Computed values

Formula & Space group & System & Functional & Remark & Result \\
\hline
triclinic ordered Ba2GeSe0.5S3.5 & P1 & - & PBEsol & - & computed band gap Eg 2.01 eV \\
tetragonal MoLa2O6 & I-42m & - & r²SCAN & - & D_calc 5.23 g/cm3; energy above the convex hull of competing phases 84 meV atom⁻¹; atomisation energy per atom 6.49 eV per atom \\
rhombohedral In2Ag9Ba & R-3m & - & r²SCAN & - & 5p-projected electron count per Ba site in the occupied bands 6.0; occupied Ba 5p band center relative to the Fermi level -13.98 eV; 4d-projected electron count per Ag site in the occupied bands 9.9; occupied Ag 4d band center relative to the Fermi level -4.91 eV; 5s-projected electron count per In site in the occupied bands 1.5; occupied In 5s band center relative to the Fermi level -4.89 eV \\
cubic InPdY4 & F-43m & - & r²SCAN & - & net magnetization 0.10 Bohr magnetons per atom \\
trigonal Ga2CuSc3 & P-3m1 & (10-10) facet & r²SCAN & - & surface energy σ 1.44 J/m^2 \\
La2Ir3CuGe4 & P-4m2 & - & r²SCAN & - & plasma frequency 3.87 eV; Fermi velocity vF (rms) 4.65 ×10⁵ m/s; ρλ 16.4 ×10⁻¹⁶ Ω m²; lowest plasma frequency ωp 1.93 eV; ωp,max 4.54 eV; best-axis ρλ 12.1 ×10⁻¹⁶ Ω m² \\
SnAs2Te4 & Cmcm & - & r2SCAN+rVV10 & - & shortest As–Te distance 2.75 Å; shortest Sn–Te distance 2.89 Å \\
tetragonal RuRb2ClBr5 & I4mm & - & vdW-DF2 & - & net magnetization 0.22 Bohr magnetons per atom \\
body-centered cubic Na (110)/trigonal Zr5Te6 (10-11) stack & - & - & r2SCAN+rVV10 & - & work of separation (WoS) 0.806 J/m^2; shortest nearest-neighbor distance across the interface 3.00 Å; Φ(Na) − Φ(Zr5Te6) -1.12 eV \\
cubic Zr3HfN & Pm-3m & - & r²SCAN & - & imaginary part of the interband dielectric function at 3 eV 18; imaginary part of the interband dielectric function at 5 eV 6.9 \\
orthorhombic ErSeO3Cl & Pnma & - & r²SCAN & - & C11 40.2 GPa; C12 13.2 GPa; C13 40.5 GPa; C22 178 GPa; C23 28.4 GPa; C33 124 GPa \\
a-CuAlZr (atomic ratio Cu:Al:Zr = 60:24:16) & - & - & r²SCAN & a learned potential made the glass & material density 6.886 g/cm3; energy of formation from the elements -0.177 eV per atom \\